Simulation summary

## α-alane (aluminium hydride), pressure: 10 GPa
PBEsol results
remark: without LO-TO splitting
highest optical phonon frequency at Γ: 2004 cm⁻¹